| Formula | Symmetry | Theory | Result |
|---|---|---|---|
| AlZnSr | Cmce | r²SCAN | electrons per atom (filled shells, Zn 3d) 10; band centre from the Fermi level (filled shells, Zn 3d) -7.23 eV; electrons per atom (filled shells, Al 3p) 3.1; band centre from the Fermi level (filled shells, Al 3p) -1.65 eV |
| Ba$_{2}$CoAs$_{2}$O$_{8}$ | P$\bar{1}$ | r2SCAN+U | electrons per atom (filled shells, As 4p) 1.2; band centre from the valence band top (filled shells, As 4p) -4.87 eV; electrons per atom (filled shells, O 2p) 5.1; band centre from the valence band top (filled shells, O 2p) -2.63 eV |